Computed values

Compound	Symmetry	Functional	ħω_p [eV]	Fermi velocity v<sub>F</sub> (rms) [×10⁵ m/s]	λ × ρ<sub>0</sub> [×10⁻¹⁶ Ω m²]	ħω_p,min [eV]	Largest principal plasma frequency [eV]	ρ<sub>0λ</sub> along the best axis [×10⁻¹⁶ Ω m²]
Cr<sub>4</sub>Ga<sub>2</sub>CN	P-3m1	r2SCAN	1.85	1.73	28.3	1.41	2.04	23.6
RuRh<sub>2</sub>In<sub>4</sub>	I4/mmm	r2SCAN	4.15	5.37	16.9	3.57	5.12	11.0
YPd<sub>2</sub>Cu<sub>3</sub>	P6/mmm	r2SCAN	4.60	6.32	16.0	4.29	5.17	12.8
SrPtSi<sub>3</sub>	I4mm	r2SCAN	4.75	7.33	16.9	4.13	5.03	15.6
La2In2Ge	Cmcm	r2SCAN	2.74	4.36	30.4	1.66	3.84	15.8
UCrP	P2<sub>1</sub>/m	r2SCAN	1.93	1.89	26.0	1.27	2.32	18.3
ZrMnSb<sub>2</sub>	C2/m	r2SCAN	2.28	3.56	36.0	1.49	3.10	20.5
Sr<sub>3</sub>Sc<sub>2</sub>HfAs<sub>6</sub>	C2/m	r2SCAN+rVV10	3.18	4.96	25.7	2.48	3.49	21.5
Zn<sub>6</sub>Ga<sub>12</sub>Sn	R-3m	r2SCAN	6.06	8.46	12.1	6.05	6.08	11.6
Ca<sub>2</sub>Pd<sub>4</sub>Ga<sub>3</sub>Sn	P-4m2	r2SCAN	4.77	6.08	14.0	3.88	5.16	11.6
GeNb<sub>3</sub>S<sub>6</sub>	P6<sub>3</sub>/mcm	r2SCAN	2.31	3.75	35.2	0.63	2.80	24.1
La<sub>4</sub>Ru<sub>2</sub>Zn	R-3m	r2SCAN	2.65	3.14	23.3	2.51	2.92	18.4
Sr<sub>2</sub>Rh<sub>12</sub>As<sub>7</sub>	P-6	r2SCAN	1.83	1.82	30.0	1.72	2.02	24.7
Ni<sub>2</sub>AuIn	P4/mmm	r2SCAN	3.61	5.52	21.8	3.24	4.27	17.1
Ca<sub>3</sub>In<sub>12</sub>Ga	P4/mmm	r2SCAN	5.57	8.87	14.8	4.16	6.15	12.4
Y<sub>8</sub>RuZn<sub>2</sub>	C2/m	r2SCAN	1.85	2.58	39.3	1.74	2.03	34.3